Computed values

Pt2AgSn4 (space group R-3m) was studied in r2SCAN, where its heat of formation equals -0.4 eV atom⁻¹.
monoclinic Ba4Co6F19 (space group C2) was studied in r2SCAN+U, where its heat of formation equals -3.0 eV atom⁻¹.